Simulation summary

Formula; Symmetry; Theory; Optical reflectivity R at 450 nm [%]; Optical reflectivity R at 550 nm [%]; Optical reflectivity R at 633 nm [%]; Optical reflectivity R at 650 nm [%]
Rh4AgIn5; P4/mmm; r2SCAN; 47; 50; 53; 54
YAu2Si2; I4/mmm; r2SCAN; 51; 50; 47; 47